First-principles data

| Compound | Symmetry | Theory | Remark | Result |
|---|---|---|---|---|
| CaHg8Sr3 | Cm | PET-OMAD-S (machine-learned potential) | - | unit cell volume 636.6 Å³; number of formula units Z 2; volume per atom 26.52 Å³ |
| BiInS2Te | Imm2 | PET-OMat-S (machine-learned potential) | - | unit cell volume 776.5 Å³; number of formula units Z 4 |
| CdPb4Sn2Te8Zn | I4/mmm | vdW-DF-cx | - | unit cell volume 1018 Å³; number of atoms in the cell 32 |
| GaIn2N6Sc3 | Pm | PBEsol | - | unit cell volume (12 atoms) 136.8 Å³ |
| Br4Cu2KLi | I222 | optB88-vdW | - | unit cell volume 435.6 Å³; number of formula units Z 2; volume per atom 27.23 Å³ |
| Cd2SeSnTe2 | P-3m1 | PET-OMat-S (machine-learned potential) | - | unit cell volume 169.6 Å³; number of atoms in the cell 6 |
| Au6Cu7 | R-3m | PBEsol | - | unit cell volume (hexagonal axes) 545.7 Å³; number of atoms in the cell 39 |
| Mo2S3Se5Ta2 | Cm | rev-vdW-DF2 | - | unit cell volume 487.4 Å³; number of atoms in the cell 24 |
| CGeSi6 | Cm | r2SCAN | - | unit cell volume (Z = 2) 282.4 Å³ |
| K8Mo3Ni2O16 | P1 | r2SCAN+U | - | unit cell volume 564.6 Å³; number of formula units Z 1; volume per atom 19.47 Å³ |
| OsSiS | Pmn21 | HSE06 | - | unit cell volume (Z = 2) 90.36 Å³; volume per atom 15.06 Å³ |
| FeMn4 | I4/m | HSE06 | not the ground state; doubtful | unit cell volume (Z = 2) 102.4 Å³; volume per atom 10.24 Å³ |
| CaPu2Te4 | I-42d | r2SCAN+rVV10 | - | unit cell volume (Z = 4) 843.9 Å³ |
| Al3CuSi2Zr3 | P-62m | PBEsol | - | unit cell volume 146.7 Å³; number of atoms in the cell 9 |
| Al3AsNP | P3m1 | HSE12 | - | unit cell volume 104.3 Å³; number of formula units Z 1; volume per atom 17.38 Å³ |
| Pt4AgTiCu4 | Pmmm | EAM (force field) | doubtful: it relaxed to a cell whose proportions differ from the given one's by over 8% | unit cell volume (10 atoms) 138.2 Å³ |
| Al2GaMn6V3 | Immm | r2SCAN | doubtful | unit cell volume 333.0 Å³; number of formula units Z 2; volume per atom 13.87 Å³ |
| Cu3SbTe2S2 | Cmm2 | HISS | - | unit cell volume (16 atoms) 374.1 Å³ |
| Co10CuRu | Cm | PBEsol | - | unit cell volume (24 atoms) 256.2 Å³ |
| MgZrAuAg | F-43m | LDA | - | unit cell volume (16 atoms) 284.7 Å³ |
| HgS4Zn3 | P-43m | PET-OMAD-S (machine-learned potential) | - | unit cell volume (8 atoms) 164.7 Å³ |
| Co3CuNi3 | P6_3/m | r2SCAN | - | unit cell volume 150.5 Å³; number of formula units Z 2; volume per atom 10.75 Å³ |
| AsAuC2Ta4 | P-6m2 | PBEsol | - | unit cell volume 114.4 Å³; number of atoms in the cell 8 |
| Co2PdNi | P21/m | EAM (force field) | - | unit cell volume (Z = 2) 97.21 Å³ |
| AsHf | Fm-3m | PBE | - | unit cell volume 159.9 Å³; number of atoms in the cell 8 |
| sodium orthoantimonate (Na3SbO4) | P2/c | r2SCAN | - | unit cell volume (16 atoms) 193.9 Å³ |
| Li5Na3O4 | P-43m | PET-OMAD-S (machine-learned potential) | - | unit cell volume 126.5 Å³; number of formula units Z 1 |
| AuAg2Te2 | C2/m | PBEsol | - | unit cell volume 465.0 Å³; number of atoms in the cell 20 |
| GeSb4Se4 | P-3m1 | r2SCAN+rVV10 | - | unit cell volume 245.2 Å³; number of formula units Z 1 |
| FeMnNiV | F-43m | r2SCAN | - | unit cell volume (Z = 4) 197.1 Å³; volume per atom 12.32 Å³ |
| Bi3In5S12 | Ia-3d | r2SCAN+rVV10 | - | unit cell volume (160 atoms) 3894 Å³; volume per atom 24.34 Å³ |
| AlB2-type scandium diboride | P6/mmm | PBE0 | - | unit cell volume (3 atoms) 29.88 Å³ |